* Nb₃B₄ (Immm), +4.5% [010]/[001] shear strain: HSE06 lowest optical phonon frequency at Γ (imaginary shown as negative) 202.1 1/cm
* C₈H₁₈N₂O₄ (C2/m), pressurized to 4 GPa: mTASK (remark: doubtful) hole effective mass (harmonic mean over directions) 4.066 m_e
* Cu2CdSiTe2Se2 (Fmm2): HSE06 + spin-orbit coupling S_undoped(600 K) with DOS scattering -784 μV/K, S_undoped(900 K) with DOS scattering -572 μV/K
* amorphous Al–Si–O–N (24.3 at.% Al, 16.2 at.% Si, 41.1 at.% O and 18.5 at.% N): r2SCAN+rVV10 (remark: a learned potential made the glass) optical relative permittivity ε_opt 3.13, static relative permittivity 8.25
* Gd₃Y₁₃O₂₄ (P1): r²SCAN energy gain ΔE of the spin-spiral (SS) state vs. the lowest collinear state 0.0 meV per magnetic atom, spin-spiral turn angle between the closest neighbors that turn, measured from collinear alignment 0.00 degrees, twist rate of the spin spiral 0 ° per nm
* Ba2MnUO6 (Fm-3m), (100) surface, ending in half a plane of Ba2O2 over MnUO4: r2SCAN+U magnetic moment within the atomic spheres of the uppermost Mn atoms 3.99 Bohr magnetons
* PtZn2 (Cmcm): r²SCAN reflectance at 450 nm 45 %, reflectance at 550 nm 59 %, reflectance at 633 nm 67 %, reflectance at 650 nm 68 %
* Bi₄V₂O₁₁ (P2₁/c): r²SCAN electron effective mass m* 1.30 m_e
* LaMg₂Au₂Ge₂ (R3̄m): r²SCAN K0 84 GPa
* AgCu2PdCl8 (P2/m): r2SCAN+U+rVV10 zz component of the Ag electric-field-gradient tensor in its principal axis system -3.61 ×10²¹ V/m², EFG asymmetry parameter η at the Ag site 0.27, zz component of the Cu electric-field-gradient tensor in its principal axis system -11.2 ×10²¹ V/m², EFG asymmetry parameter η at the Cu site 0.11, magnitude of CQ(Cu) 59.3 MHz, highest-frequency Cu NQR line 29.7 MHz
* Ba₂Pt₂Au (Immm): r²SCAN mean ε2 over 800–2500 nm (interband only, no Drude term) 18
* BaHOCl (P6₃mc): optPBE-vdW calculated band gap 4.62 eV
* monoclinic yttrium oxytungstate: r²SCAN shear modulus 79.4 GPa, tensile modulus 205 GPa, Poisson's coefficient ν 0.29, mass per unit volume 6.79 g/cm³, bulk modulus B 163 GPa, elastic anisotropy (universal index) 0.18 [measured: Y2WO6 (P21/m): density = 6630 kg/m³]
* AgScP2S6 (P-31c), Se on S's site, in the growth that favours it most: r2SCAN+rVV10 with HSE06 band edges E_form (EF at midgap) 0.03 eV
* Zr₅Sn₃B (P6₃/mcm): r²SCAN zz component of the Sn electric-field-gradient tensor in its principal axis system -13.6 ×10²¹ V/m², EFG asymmetry parameter η at the Sn site 0.76, zz component of the B electric-field-gradient tensor in its principal axis system 0.44 ×10²¹ V/m², EFG asymmetry parameter η at the B site 0.00, magnitude of CQ(B) 0.430 MHz, highest-frequency B NQR line 0.215 MHz
* CuFeCr₄Se₈ (F4̄3m): r²SCAN nearest-neighbour bond length d(Fe–Se) 2.40 Å, nearest-neighbour bond length d(Cu–Se) 2.41 Å, nearest-neighbour bond length d(Cr–Se) 2.51 Å
* Al6C3N2 (R-3m), electrons: HSE06 + spin-orbit coupling Seebeck coefficient S at T = 300 K and doping concentration 1e+18 cm⁻³ -544 μV/K, Seebeck coefficient S at T = 300 K and doping concentration 1e+19 cm⁻³ -346 μV/K, Seebeck coefficient S at T = 300 K and doping concentration 1e+20 cm⁻³ -150 μV/K, Seebeck coefficient S at T = 300 K and doping concentration 1e+21 cm⁻³ -21 μV/K
* BaMg₂V₂O₈ (I4₁/acd): r2SCAN shifted to the HSE06 gap index of refraction at 589 nm for light polarized perpendicular to the c-axis 2.04, refractive index for 589 nm light polarised parallel to the c-axis 2.00
* NaCa₂IO₆ (P2₁/c): r²SCAN electron effective mass m* 0.76 m_e
* film of ScSi on Si(111), with interfacial Al: r2SCAN with HSE06 band edges (remark: this method failed its lab check) electron Schottky barrier 0.60 eV, hole Schottky barrier 0.52 eV
* LiNiSbO₄ (Pmc2₁): r2SCAN+U enthalpy of formation -1.70 eV per atom
* Sm(SeO3)Cl (Pnma), at 300 K: r²SCAN median group velocity of heat-carrying phonons along the direction of lowest thermal conductivity 1.5 km/s, median phonon lifetime (heat-carrying modes, minimum-κ direction) 8.6 ps
* IrAs₃ (iridium triarsenide) (Im3̄), tellurium dopant on an arsenic site, defect formation energy minimized over growth conditions: r2SCAN with HSE06 band edges (remark: further charges may be stable) energy of formation for net charge +1 with the electron chemical potential at the VBM 0.92 eV, energy of formation for net charge 0 with the electron chemical potential at the VBM 1.25 eV, energy of formation for net charge -1 with the electron chemical potential at the VBM 1.43 eV
* Sc₅Ni₂ (Ibam): r²SCAN mean ε2 over 800–2500 nm (interband only, no Drude term) 29
* GaZr₃N₂ (P6₃/mmc): r²SCAN λ 0.62, share of the total EPC constant due to the three lowest-frequency phonon branches 12 %, superconducting transition temperature 4.4 K, Tc^aniso 5.0 K, McMillan superconducting critical temperature 5.1 K, Tc (Allen-Dynes) 5.2 K
* TiO₂ (titania) (Pnma): r²SCAN enthalpy of formation -3.29 eV per atom [measured: TiO2 (phase not stated): formation enthalpy = -944.7 kJ/mol (298 K)]
* CrVO4 (P21): r2SCAN+U electron occupation of the 3d subshell per chromium atom 4.0, barycentre of the filled part of the Cr 3d band referenced to the valence band edge Ev -2.74 eV, electron occupation of the 3d subshell per vanadium atom 2.8, barycentre of the filled part of the V 3d band referenced to the valence band edge Ev -4.84 eV, electron occupation of the 2p subshell per oxygen atom 4.8, barycentre of the filled part of the O 2p band referenced to the valence band edge Ev -3.99 eV
* SrAgZn₃ (Cmcm): r²SCAN calculated band gap 0.00 eV
* La2NiGa4Sn2 (I4/mmm), 119Sn Mössbauer spectrum: r²SCAN Sn Mössbauer shift δ (w.r.t. CaSnO₃ or SnO₂) 2.04 mm/s, quadrupole splitting (QS) at the Sn site -0.30 mm/s, zz component of the Sn electric-field-gradient tensor in its principal axis system 3.57 ×10²¹ V/m², EFG asymmetry parameter η at the Sn site 0.00
* RbGa3 (I-4m2): r2SCAN+rVV10 K0 40 GPa
* YPt4Sn12 (Im-3): r²SCAN real part of the relative permittivity at 633 nm -1.1, imaginary part of the dielectric function at 633 nm 24
* Ca₂Ru₂Al (Immm): r²SCAN enthalpy of formation -0.20 eV per atom